Ca2CdO2Cl2 (C2/m, monoclinic) by HSE06 -> calculated minimum vertical gap between the valence and conduction bands 5.01 eV, calculated band gap including spin-orbit coupling 4.88 eV
CuHg2BSe4 (I-4, tetragonal) by HSE06 -> calculated minimum vertical gap between the valence and conduction bands 0.71 eV, calculated band gap including spin-orbit coupling 0.62 eV, calculated smallest direct gap including spin–orbit coupling (SOC) 0.62 eV
SnGeSeS (P2_1/m, monoclinic) by HSE06 -> calculated minimum vertical gap between the valence and conduction bands 1.50 eV
RbMnPuS3 (Cmcm, orthorhombic) by r²SCAN+rVV10 -> calculated minimum vertical gap between the valence and conduction bands 0.71 eV